With r2SCAN+rVV10, we obtain for C16H20Cl2NiO10 in #2 a calculated minimum direct band gap of 3.40 eV.
Calculations on ErHCl in #166 with r2SCAN+rVV10 yield a nearest-neighbour bond length d(Er–H) of 2.15 Å and a nearest-neighbour bond length d(Er–Cl) of 2.70 Å.